First-principles data

YGa₂Al (Cmcm) was studied in r²SCAN, where its unscreened free-electron (Drude) plasma energy equals 3.55 eV, its minimum Drude plasma frequency over polarization directions equals 3.13 eV, its lowest plasmon frequency equals 14.37 eV, its negative of the ratio of the real to the imaginary part of the permittivity at 633 nm equals 0.06, its percentage of solar radiation absorbed by an opaque slab equals 37 % and its visible transmittance T_vis at a film thickness of 10 nm equals 15 %.
Within r²SCAN, Zr₂TaMn (P4mm) is found to have an unscreened free-electron (Drude) plasma energy of 4.25 eV, a minimum Drude plasma frequency over polarization directions of 3.66 eV, a lowest plasmon frequency of 18.24 eV, a negative of the ratio of the real to the imaginary part of the permittivity at 633 nm of 0.00, a percentage of solar radiation absorbed by an opaque slab of 38 % and a visible transmittance T_vis at a film thickness of 10 nm of 17 %.
Within r²SCAN, Ba₂Mg₄InGa₃ (P4̄m2) is found to have an unscreened free-electron (Drude) plasma energy of 4.42 eV, a minimum Drude plasma frequency over polarization directions of 3.76 eV, a lowest plasmon frequency of 10.74 eV, a percentage of solar radiation absorbed by an opaque slab of 40 %, a visible transmittance T_vis at a film thickness of 10 nm of 30 % and a hyperbolic bandwidth of 0.00 eV.
V₃Zn₃C (Fd3̄m) was studied in r²SCAN, where its unscreened free-electron (Drude) plasma energy equals 1.43 eV, its lowest plasmon frequency equals 16.72 eV, its percentage of solar radiation absorbed by an opaque slab equals 43 %, its visible transmittance T_vis at a film thickness of 10 nm equals 25 % and its average interband contribution to Im(ε) in the 800–2500 nm range equals 44.
Within r²SCAN, Y₂MgSn₉ (P4/mmm) is found to have an unscreened free-electron (Drude) plasma energy of 5.34 eV, a lowest plasmon frequency of 13.66 eV, a negative of the ratio of the real to the imaginary part of the permittivity at 633 nm of 1.2, a percentage of solar radiation absorbed by an opaque slab of 20 %, a visible transmittance T_vis at a film thickness of 10 nm of 15 % and a hyperbolic bandwidth of 0.00 eV.
Within r²SCAN, Y₂Cu₄InGa₃ (P4̄m2) is found to have an unscreened free-electron (Drude) plasma energy of 5.77 eV, a minimum Drude plasma frequency over polarization directions of 5.41 eV, a lowest plasmon frequency of 13.49 eV, a negative of the ratio of the real to the imaginary part of the permittivity at 633 nm of 0.89, a percentage of solar radiation absorbed by an opaque slab of 35 % and a visible transmittance T_vis at a film thickness of 10 nm of 42 %.
Within r²SCAN, NbMnGa₂ (P4/mmm) is found to have an unscreened free-electron (Drude) plasma energy of 3.70 eV, a minimum Drude plasma frequency over polarization directions of 3.44 eV, a lowest plasmon frequency of 16.14 eV, a negative of the ratio of the real to the imaginary part of the permittivity at 633 nm of 0.06, a percentage of solar radiation absorbed by an opaque slab of 44 % and a visible transmittance T_vis at a film thickness of 10 nm of 26 %.
Mn₃Rh (I4/mmm) was studied in r²SCAN, where its unscreened free-electron (Drude) plasma energy equals 2.81 eV, its minimum Drude plasma frequency over polarization directions equals 2.24 eV, its lowest plasmon frequency equals 10.56 eV, its percentage of solar radiation absorbed by an opaque slab equals 42 %, its visible transmittance T_vis at a film thickness of 10 nm equals 16 % and its hyperbolic bandwidth equals 0.00 eV.
LaYAs (I4/mmm) was studied in r2SCAN+rVV10, where its unscreened free-electron (Drude) plasma energy equals 3.91 eV, its minimum Drude plasma frequency over polarization directions equals 1.97 eV, its lowest plasmon frequency equals 12.84 eV, its negative of the ratio of the real to the imaginary part of the permittivity at 633 nm equals 0.00, its percentage of solar radiation absorbed by an opaque slab equals 46 % and its visible transmittance T_vis at a film thickness of 10 nm equals 41 %.
Within r²SCAN, Ta₂Co₃Au₂ (R3̄m) is found to have an unscreened free-electron (Drude) plasma energy of 3.01 eV, a minimum Drude plasma frequency over polarization directions of 2.87 eV, a lowest plasmon frequency of 11.36 eV, a percentage of solar radiation absorbed by an opaque slab of 44 %, a visible transmittance T_vis at a film thickness of 10 nm of 22 % and a hyperbolic bandwidth of 0.00 eV.
Within r²SCAN, Sr3Au4Sn2 (C2/m) is found to have an unscreened free-electron (Drude) plasma energy of 3.58 eV, a minimum Drude plasma frequency over polarization directions of 2.43 eV, a lowest plasmon frequency of 11.18 eV, a negative of the ratio of the real to the imaginary part of the permittivity at 633 nm of 0.15, a percentage of solar radiation absorbed by an opaque slab of 44 % and a visible transmittance T_vis at a film thickness of 10 nm of 30 %.
ScNi₂Cu (I4/mmm) was studied in r²SCAN, where its unscreened free-electron (Drude) plasma energy equals 4.46 eV, its minimum Drude plasma frequency over polarization directions equals 3.98 eV, its lowest plasmon frequency equals 13.39 eV, its negative of the ratio of the real to the imaginary part of the permittivity at 633 nm equals 0.19, its percentage of solar radiation absorbed by an opaque slab equals 39 % and its visible transmittance T_vis at a film thickness of 10 nm equals 21 %.
Within r²SCAN, RhPtGaAl (P4mm) is found to have an unscreened free-electron (Drude) plasma energy of 6.20 eV, a minimum Drude plasma frequency over polarization directions of 4.10 eV, a lowest plasmon frequency of 19.68 eV, a negative of the ratio of the real to the imaginary part of the permittivity at 633 nm of 0.48, a percentage of solar radiation absorbed by an opaque slab of 38 % and a visible transmittance T_vis at a film thickness of 10 nm of 44 %.
Within r²SCAN, CeFeSiN (P4/nmm) is found to have an unscreened free-electron (Drude) plasma energy of 2.23 eV, a minimum Drude plasma frequency over polarization directions of 1.63 eV, a lowest plasmon frequency of 15.16 eV, a percentage of solar radiation absorbed by an opaque slab of 56 %, a visible transmittance T_vis at a film thickness of 10 nm of 34 % and a hyperbolic bandwidth of 0.00 eV.
Within r²SCAN, Rh2AuZn3 (Cmmm) is found to have an unscreened free-electron (Drude) plasma energy of 4.70 eV, a minimum Drude plasma frequency over polarization directions of 4.35 eV, a lowest plasmon frequency of 18.29 eV, a negative of the ratio of the real to the imaginary part of the permittivity at 633 nm of 0.11, a percentage of solar radiation absorbed by an opaque slab of 41 % and a visible transmittance T_vis at a film thickness of 10 nm of 25 %.
Within r²SCAN, Mg6RhAg2 (P-3m1) is found to have an unscreened free-electron (Drude) plasma energy of 6.51 eV, a minimum Drude plasma frequency over polarization directions of 6.22 eV, a lowest plasmon frequency of 10.72 eV, a negative of the ratio of the real to the imaginary part of the permittivity at 633 nm of 0.69, a percentage of solar radiation absorbed by an opaque slab of 25 % and a visible transmittance T_vis at a film thickness of 10 nm of 22 %.
Y₃Ni₆Ge₂ (Im3̄m) was studied in r²SCAN, where its unscreened free-electron (Drude) plasma energy equals 1.49 eV, its lowest plasmon frequency equals 15.03 eV, its negative of the ratio of the real to the imaginary part of the permittivity at 633 nm equals 0.37, its percentage of solar radiation absorbed by an opaque slab equals 40 %, its visible transmittance T_vis at a film thickness of 10 nm equals 25 % and its average interband contribution to Im(ε) in the 800–2500 nm range equals 41.
Ca3Pt2Sn7 (Cmmm) was studied in r²SCAN, where its unscreened free-electron (Drude) plasma energy equals 4.49 eV, its minimum Drude plasma frequency over polarization directions equals 2.82 eV, its lowest plasmon frequency equals 12.62 eV, its negative of the ratio of the real to the imaginary part of the permittivity at 633 nm equals 0.34, its percentage of solar radiation absorbed by an opaque slab equals 38 % and its visible transmittance T_vis at a film thickness of 10 nm equals 27 %.
Pd3Al7 (Im-3m) was studied in r²SCAN, where its unscreened free-electron (Drude) plasma energy equals 4.63 eV, its lowest plasmon frequency equals 16.68 eV, its percentage of solar radiation absorbed by an opaque slab equals 38 %, its visible transmittance T_vis at a film thickness of 10 nm equals 19 % and its average interband contribution to Im(ε) in the 800–2500 nm range equals 36.
Within r²SCAN, Y₆Ge₃Se₂S (C2/m) is found to have an unscreened free-electron (Drude) plasma energy of 2.09 eV, a minimum Drude plasma frequency over polarization directions of 1.87 eV, a lowest plasmon frequency of 15.74 eV, a percentage of solar radiation absorbed by an opaque slab of 62 %, a visible transmittance T_vis at a film thickness of 10 nm of 44 % and a hyperbolic bandwidth of 0.00 eV.
Within r²SCAN, CaCu₉In₂ (R3̄m) is found to have an unscreened free-electron (Drude) plasma energy of 4.97 eV, a minimum Drude plasma frequency over polarization directions of 4.57 eV, a lowest plasmon frequency of 11.15 eV, a negative of the ratio of the real to the imaginary part of the permittivity at 633 nm of 0.96, a percentage of solar radiation absorbed by an opaque slab of 25 % and a visible transmittance T_vis at a film thickness of 10 nm of 28 %.
Within r²SCAN, Mg₃Ag₃AuZn₂ (P6̄2m) is found to have an unscreened free-electron (Drude) plasma energy of 6.28 eV, a minimum Drude plasma frequency over polarization directions of 5.66 eV, a lowest plasmon frequency of 9.17 eV, a negative of the ratio of the real to the imaginary part of the permittivity at 633 nm of 1.3, a percentage of solar radiation absorbed by an opaque slab of 21 % and a visible transmittance T_vis at a film thickness of 10 nm of 25 %.
Within r²SCAN, La2PdCu3 (Pmm2) is found to have an unscreened free-electron (Drude) plasma energy of 4.44 eV, a minimum Drude plasma frequency over polarization directions of 3.75 eV, a lowest plasmon frequency of 11.26 eV, a negative of the ratio of the real to the imaginary part of the permittivity at 633 nm of 0.48, a percentage of solar radiation absorbed by an opaque slab of 39 % and a visible transmittance T_vis at a film thickness of 10 nm of 37 %.
Within r²SCAN, Y₂RhZn₁₆ (R3m) is found to have an unscreened free-electron (Drude) plasma energy of 3.28 eV, a minimum Drude plasma frequency over polarization directions of 3.04 eV, a lowest plasmon frequency of 13.39 eV, a negative of the ratio of the real to the imaginary part of the permittivity at 633 nm of 0.28, a percentage of solar radiation absorbed by an opaque slab of 34 % and a visible transmittance T_vis at a film thickness of 10 nm of 22 %.
Within r²SCAN, Sc₂Rh₅InSi₂ (P4/mbm) is found to have an unscreened free-electron (Drude) plasma energy of 3.43 eV, a minimum Drude plasma frequency over polarization directions of 1.56 eV, a lowest plasmon frequency of 18.52 eV, a percentage of solar radiation absorbed by an opaque slab of 45 %, a visible transmittance T_vis at a film thickness of 10 nm of 27 % and a hyperbolic bandwidth of 0.00 eV.
Within r²SCAN, BaMg₆Au₄ (P6̄m2) is found to have an unscreened free-electron (Drude) plasma energy of 4.11 eV, a minimum Drude plasma frequency over polarization directions of 3.12 eV, a lowest plasmon frequency of 8.17 eV, a negative of the ratio of the real to the imaginary part of the permittivity at 633 nm of 0.69, a percentage of solar radiation absorbed by an opaque slab of 27 % and a visible transmittance T_vis at a film thickness of 10 nm of 29 %.
Within r²SCAN, UCu₂P₂ (P3̄m1) is found to have an unscreened free-electron (Drude) plasma energy of 1.98 eV, a minimum Drude plasma frequency over polarization directions of 0.32 eV, a lowest plasmon frequency of 17.94 eV, a percentage of solar radiation absorbed by an opaque slab of 54 %, a visible transmittance T_vis at a film thickness of 10 nm of 28 % and a hyperbolic bandwidth of 0.00 eV.
CaLaAuIn (F-43m) was studied in r²SCAN, where its unscreened free-electron (Drude) plasma energy equals 4.57 eV, its lowest plasmon frequency equals 10.73 eV, its negative of the ratio of the real to the imaginary part of the permittivity at 633 nm equals 0.30, its percentage of solar radiation absorbed by an opaque slab equals 41 %, its visible transmittance T_vis at a film thickness of 10 nm equals 28 % and its average interband contribution to Im(ε) in the 800–2500 nm range equals 23.
NbMo (Imma) was studied in r²SCAN, where its unscreened free-electron (Drude) plasma energy equals 7.31 eV, its minimum Drude plasma frequency over polarization directions equals 7.08 eV, its lowest plasmon frequency equals 11.03 eV, its negative of the ratio of the real to the imaginary part of the permittivity at 633 nm equals 0.07, its percentage of solar radiation absorbed by an opaque slab equals 33 % and its visible transmittance T_vis at a film thickness of 10 nm equals 16 %.
Sr₂Au₇Bi (P4̄m2) was studied in r²SCAN, where its unscreened free-electron (Drude) plasma energy equals 4.19 eV, its minimum Drude plasma frequency over polarization directions equals 3.19 eV, its negative of the ratio of the real to the imaginary part of the permittivity at 633 nm equals 0.61, its percentage of solar radiation absorbed by an opaque slab equals 37 %, its visible transmittance T_vis at a film thickness of 10 nm equals 38 % and its hyperbolic bandwidth equals 0.00 eV.
Within r²SCAN, AuZnSn2 (R3m) is found to have an unscreened free-electron (Drude) plasma energy of 8.08 eV, a lowest plasmon frequency of 12.10 eV, a negative of the ratio of the real to the imaginary part of the permittivity at 633 nm of 0.71, a percentage of solar radiation absorbed by an opaque slab of 22 %, a visible transmittance T_vis at a film thickness of 10 nm of 15 % and a hyperbolic bandwidth of 0.00 eV.
Within r²SCAN, SrInSi (P6₃/mmc) is found to have an unscreened free-electron (Drude) plasma energy of 2.47 eV, a minimum Drude plasma frequency over polarization directions of 2.00 eV, a lowest plasmon frequency of 12.04 eV, a percentage of solar radiation absorbed by an opaque slab of 53 % and a hyperbolic bandwidth of 0.00 eV.